Computed values

r2SCAN+SOC run on Ba3S4SnTe in Cmcm, mobile holes (h⁺) finished: absolute Seebeck coefficient S(T = 600 K) at doping level N = 1e+18 cm⁻³ = 717 μV/K, absolute Seebeck coefficient S(T = 600 K) at doping level N = 1e+19 cm⁻³ = 519 μV/K, absolute Seebeck coefficient S(T = 600 K) at doping level N = 1e+20 cm⁻³ = 323 μV/K, absolute Seebeck coefficient S(T = 600 K) at doping level N = 1e+21 cm⁻³ = 133 μV/K
r2SCAN+SOC run on AlAs2O7Rb in P-1, electrons in the conduction band finished: absolute Seebeck coefficient S(T = 600 K) at doping level N = 1e+18 cm⁻³ = -494 μV/K, absolute Seebeck coefficient S(T = 600 K) at doping level N = 1e+19 cm⁻³ = -298 μV/K, absolute Seebeck coefficient S(T = 600 K) at doping level N = 1e+20 cm⁻³ = -125 μV/K
HSE06+SOC run on BaP3 in P21/c, holes finished: absolute Seebeck coefficient S(T = 600 K) at doping level N = 1e+18 cm⁻³ = 724 μV/K, absolute Seebeck coefficient S(T = 600 K) at doping level N = 1e+19 cm⁻³ = 525 μV/K, absolute Seebeck coefficient S(T = 600 K) at doping level N = 1e+20 cm⁻³ = 329 μV/K, absolute Seebeck coefficient S(T = 600 K) at doping level N = 1e+21 cm⁻³ = 139 μV/K
r2SCAN+SOC run on Cd2HgSSe2 in Cmc21, mobile holes (h⁺) (remark: The undoped crystal's own electrons and holes change the coefficient by 10 μV/K or more up to 10¹⁸ per cm³ at 600 K and up to 10¹⁹ at 900 K, and the second set's often at heavier doping and lower temperature too. Those values, of which some even have their sign reversed, hang on the gap, and on giving electrons and holes the same relaxation time. r2SCAN usually makes a gap too narrow. HSE06 gives these bands a gap of 1.11 eV) finished: absolute Seebeck coefficient S(T = 600 K) at doping level N = 1e+18 cm⁻³ = 612 μV/K, absolute Seebeck coefficient S(T = 600 K) at doping level N = 1e+19 cm⁻³ = 426 μV/K, absolute Seebeck coefficient S(T = 600 K) at doping level N = 1e+20 cm⁻³ = 239 μV/K, absolute Seebeck coefficient S(T = 600 K) at doping level N = 1e+21 cm⁻³ = 105 μV/K
HSE06+SOC run on AuCa2N in Cmcm, mobile holes (h⁺) finished: absolute Seebeck coefficient S(T = 600 K) at doping level N = 1e+18 cm⁻³ = 22 μV/K, absolute Seebeck coefficient S(T = 600 K) at doping level N = 1e+19 cm⁻³ = 25 μV/K, absolute Seebeck coefficient S(T = 600 K) at doping level N = 1e+20 cm⁻³ = 45 μV/K, absolute Seebeck coefficient S(T = 600 K) at doping level N = 1e+21 cm⁻³ = 23 μV/K
r2SCAN+SOC run on KNO2 in Cm, holes finished: absolute Seebeck coefficient S(T = 600 K) at doping level N = 1e+18 cm⁻³ = 810 μV/K, absolute Seebeck coefficient S(T = 600 K) at doping level N = 1e+19 cm⁻³ = 612 μV/K, absolute Seebeck coefficient S(T = 600 K) at doping level N = 1e+20 cm⁻³ = 414 μV/K, absolute Seebeck coefficient S(T = 600 K) at doping level N = 1e+21 cm⁻³ = 221 μV/K
r2SCAN+SOC run on BiO3Sr in C2/c, electrons in the conduction band (remark: The undoped crystal's own electrons and holes change the coefficient by 10 μV/K or more up to 10¹⁸ per cm³ at 900 K, and the second set's often at heavier doping and lower temperature too. Those values hang on the gap, and on giving electrons and holes the same relaxation time. r2SCAN usually makes a gap too narrow. HSE06 gives these bands a gap of 1.29 eV) finished: absolute Seebeck coefficient S(T = 600 K) at doping level N = 1e+18 cm⁻³ = -543 μV/K, absolute Seebeck coefficient S(T = 600 K) at doping level N = 1e+19 cm⁻³ = -348 μV/K, absolute Seebeck coefficient S(T = 600 K) at doping level N = 1e+20 cm⁻³ = -166 μV/K, absolute Seebeck coefficient S(T = 600 K) at doping level N = 1e+21 cm⁻³ = -60 μV/K
HSE06+SOC run on AgS3SrY in C2/m, mobile holes (h⁺) finished: absolute Seebeck coefficient S(T = 600 K) at doping level N = 1e+18 cm⁻³ = 575 μV/K, absolute Seebeck coefficient S(T = 600 K) at doping level N = 1e+19 cm⁻³ = 377 μV/K, absolute Seebeck coefficient S(T = 600 K) at doping level N = 1e+20 cm⁻³ = 181 μV/K, absolute Seebeck coefficient S(T = 600 K) at doping level N = 1e+21 cm⁻³ = 24 μV/K
r2SCAN+SOC run on B3InO9Sr3 in R-3, mobile holes (h⁺) (remark: The holes are so heavy that they may hop rather than move in bands, which the calculation assumes) finished: absolute Seebeck coefficient S(T = 600 K) at doping level N = 1e+18 cm⁻³ = 842 μV/K, absolute Seebeck coefficient S(T = 600 K) at doping level N = 1e+19 cm⁻³ = 644 μV/K, absolute Seebeck coefficient S(T = 600 K) at doping level N = 1e+20 cm⁻³ = 445 μV/K, absolute Seebeck coefficient S(T = 600 K) at doping level N = 1e+21 cm⁻³ = 243 μV/K
r2SCAN+SOC run on AgInO8S2 in C2/m, electrons in the conduction band finished: absolute Seebeck coefficient S(T = 600 K) at doping level N = 1e+18 cm⁻³ = -494 μV/K, absolute Seebeck coefficient S(T = 600 K) at doping level N = 1e+19 cm⁻³ = -298 μV/K, absolute Seebeck coefficient S(T = 600 K) at doping level N = 1e+20 cm⁻³ = -124 μV/K
r2SCAN+SOC run on Li2O3Te in C2/c, mobile holes (h⁺) finished: absolute Seebeck coefficient S(T = 600 K) at doping level N = 1e+18 cm⁻³ = 763 μV/K, absolute Seebeck coefficient S(T = 600 K) at doping level N = 1e+19 cm⁻³ = 565 μV/K, absolute Seebeck coefficient S(T = 600 K) at doping level N = 1e+20 cm⁻³ = 367 μV/K, absolute Seebeck coefficient S(T = 600 K) at doping level N = 1e+21 cm⁻³ = 172 μV/K
r2SCAN+SOC run on ZrTi2Ni9 in R-3m, electrons (remark: The undoped crystal's own electrons and holes change the coefficient by 10 μV/K or more up to 10²¹ per cm³ at 300 K, up to 10²¹ at 600 K and up to 10²¹ at 900 K, and the second set's often at heavier doping and lower temperature too. Those values, of which some even have their sign reversed, hang on the overlap, and on giving electrons and holes the same relaxation time. HSE06 gives these bands no gap) finished: absolute Seebeck coefficient S(T = 600 K) at doping level N = 1e+18 cm⁻³ = -5 μV/K, absolute Seebeck coefficient S(T = 600 K) at doping level N = 1e+19 cm⁻³ = -5 μV/K, absolute Seebeck coefficient S(T = 600 K) at doping level N = 1e+20 cm⁻³ = -6 μV/K, absolute Seebeck coefficient S(T = 600 K) at doping level N = 1e+21 cm⁻³ = -12 μV/K
HSE06+SOC run on KNaS2O7 in P-1, holes (remark: The holes are so heavy that they may hop rather than move in bands, which the calculation assumes) finished: absolute Seebeck coefficient S(T = 600 K) at doping level N = 1e+18 cm⁻³ = 843 μV/K, absolute Seebeck coefficient S(T = 600 K) at doping level N = 1e+19 cm⁻³ = 644 μV/K, absolute Seebeck coefficient S(T = 600 K) at doping level N = 1e+20 cm⁻³ = 446 μV/K, absolute Seebeck coefficient S(T = 600 K) at doping level N = 1e+21 cm⁻³ = 247 μV/K
HSE06+SOC run on Ag4K2S3 in C2/m, mobile holes (h⁺) finished: absolute Seebeck coefficient S(T = 600 K) at doping level N = 1e+18 cm⁻³ = 569 μV/K, absolute Seebeck coefficient S(T = 600 K) at doping level N = 1e+19 cm⁻³ = 372 μV/K, absolute Seebeck coefficient S(T = 600 K) at doping level N = 1e+20 cm⁻³ = 181 μV/K, absolute Seebeck coefficient S(T = 600 K) at doping level N = 1e+21 cm⁻³ = 42 μV/K
r2SCAN+SOC run on orthorhombic NiSe5Ta2, electrons in the conduction band (remark: The undoped crystal's own electrons and holes change the coefficient by 10 μV/K or more up to 10²⁰ per cm³ at 300 K, up to 10²¹ at 600 K and up to 10²¹ at 900 K, and the second set's often at heavier doping and lower temperature too. Those values hang on the overlap, and on giving electrons and holes the same relaxation time. r2SCAN can close a real gap) finished: absolute Seebeck coefficient S(T = 600 K) at doping level N = 1e+18 cm⁻³ = -16 μV/K, absolute Seebeck coefficient S(T = 600 K) at doping level N = 1e+19 cm⁻³ = -17 μV/K, absolute Seebeck coefficient S(T = 600 K) at doping level N = 1e+20 cm⁻³ = -27 μV/K, absolute Seebeck coefficient S(T = 600 K) at doping level N = 1e+21 cm⁻³ = -62 μV/K
r2SCAN+SOC run on defect chalcopyrite Al2HgTe4, electrons in the conduction band finished: absolute Seebeck coefficient S(T = 600 K) at doping level N = 1e+18 cm⁻³ = -529 μV/K, absolute Seebeck coefficient S(T = 600 K) at doping level N = 1e+19 cm⁻³ = -334 μV/K, absolute Seebeck coefficient S(T = 600 K) at doping level N = 1e+20 cm⁻³ = -160 μV/K, absolute Seebeck coefficient S(T = 600 K) at doping level N = 1e+21 cm⁻³ = -48 μV/K
HSE06+SOC run on BaCuSb in P63/mmc, electrons in the conduction band finished: absolute Seebeck coefficient S(T = 600 K) at doping level N = 1e+18 cm⁻³ = 10 μV/K, absolute Seebeck coefficient S(T = 600 K) at doping level N = 1e+19 cm⁻³ = -20 μV/K, absolute Seebeck coefficient S(T = 600 K) at doping level N = 1e+20 cm⁻³ = -157 μV/K, absolute Seebeck coefficient S(T = 600 K) at doping level N = 1e+21 cm⁻³ = -97 μV/K
HSE06+SOC run on BaCu2P4 in Fddd, electrons in the conduction band finished: absolute Seebeck coefficient S(T = 600 K) at doping level N = 1e+18 cm⁻³ = -2 μV/K, absolute Seebeck coefficient S(T = 600 K) at doping level N = 1e+19 cm⁻³ = -5 μV/K, absolute Seebeck coefficient S(T = 600 K) at doping level N = 1e+20 cm⁻³ = -29 μV/K, absolute Seebeck coefficient S(T = 600 K) at doping level N = 1e+21 cm⁻³ = -50 μV/K
r2SCAN+SOC run on PuBr3-type Br3Nd, mobile holes (h⁺) finished: absolute Seebeck coefficient S(T = 600 K) at doping level N = 1e+18 cm⁻³ = 612 μV/K, absolute Seebeck coefficient S(T = 600 K) at doping level N = 1e+19 cm⁻³ = 415 μV/K, absolute Seebeck coefficient S(T = 600 K) at doping level N = 1e+20 cm⁻³ = 226 μV/K, absolute Seebeck coefficient S(T = 600 K) at doping level N = 1e+21 cm⁻³ = 84 μV/K
HSE06+SOC run on BaCu2F8 in C2, mobile holes (h⁺) (remark: The holes are so heavy that they may hop rather than move in bands, which the calculation assumes) finished: absolute Seebeck coefficient S(T = 600 K) at doping level N = 1e+18 cm⁻³ = 787 μV/K, absolute Seebeck coefficient S(T = 600 K) at doping level N = 1e+19 cm⁻³ = 589 μV/K, absolute Seebeck coefficient S(T = 600 K) at doping level N = 1e+20 cm⁻³ = 390 μV/K, absolute Seebeck coefficient S(T = 600 K) at doping level N = 1e+21 cm⁻³ = 191 μV/K
HSE06+SOC run on AlBaGaSe4 in P4/nbm, mobile holes (h⁺) finished: absolute Seebeck coefficient S(T = 600 K) at doping level N = 1e+18 cm⁻³ = 652 μV/K, absolute Seebeck coefficient S(T = 600 K) at doping level N = 1e+19 cm⁻³ = 454 μV/K, absolute Seebeck coefficient S(T = 600 K) at doping level N = 1e+20 cm⁻³ = 263 μV/K, absolute Seebeck coefficient S(T = 600 K) at doping level N = 1e+21 cm⁻³ = 95 μV/K
r2SCAN+SOC run on Ba4BiSbO in I4mm, holes (remark: The undoped crystal's own electrons and holes change the coefficient by 10 μV/K or more up to 10¹⁹ per cm³ at 900 K, and the second set's often at heavier doping and lower temperature too. Those values hang on the gap, and on giving electrons and holes the same relaxation time. r2SCAN usually makes a gap too narrow. HSE06 gives these bands a gap of 0.70 eV) finished: absolute Seebeck coefficient S(T = 600 K) at doping level N = 1e+18 cm⁻³ = 448 μV/K, absolute Seebeck coefficient S(T = 600 K) at doping level N = 1e+19 cm⁻³ = 265 μV/K, absolute Seebeck coefficient S(T = 600 K) at doping level N = 1e+20 cm⁻³ = 106 μV/K, absolute Seebeck coefficient S(T = 600 K) at doping level N = 1e+21 cm⁻³ = 54 μV/K
r2SCAN+SOC run on Ba3In4O9 in R32, electrons in the conduction band finished: absolute Seebeck coefficient S(T = 600 K) at doping level N = 1e+18 cm⁻³ = -420 μV/K, absolute Seebeck coefficient S(T = 600 K) at doping level N = 1e+19 cm⁻³ = -228 μV/K, absolute Seebeck coefficient S(T = 600 K) at doping level N = 1e+20 cm⁻³ = -79 μV/K
r2SCAN+SOC run on Ge5Ru3Y2 in Ibam, electrons in the conduction band (remark: The undoped crystal's own electrons and holes change the coefficient by 10 μV/K or more up to 10²¹ per cm³ at 300 K, up to 10²¹ at 600 K and up to 10²¹ at 900 K, and the second set's often at heavier doping and lower temperature too. Those values, of which some even have their sign reversed, hang on the overlap, and on giving electrons and holes the same relaxation time. HSE06 gives these bands no gap) finished: absolute Seebeck coefficient S(T = 600 K) at doping level N = 1e+18 cm⁻³ = 9 μV/K, absolute Seebeck coefficient S(T = 600 K) at doping level N = 1e+19 cm⁻³ = 9 μV/K, absolute Seebeck coefficient S(T = 600 K) at doping level N = 1e+20 cm⁻³ = 4 μV/K, absolute Seebeck coefficient S(T = 600 K) at doping level N = 1e+21 cm⁻³ = -16 μV/K